DFT results

Task: estimate the r2SCAN+U result for Ca3V17O20(001) surface (space group No. 12) (on: cation).
Answer: ΔE_ads(CO) at a metal/metalloid cation site -1.38 eV, ΔE_ads(H2O) at a metal/metalloid cation site -0.71 eV and adsorption energy difference (CO minus H2O) at a metal or metalloid cation site -0.67 eV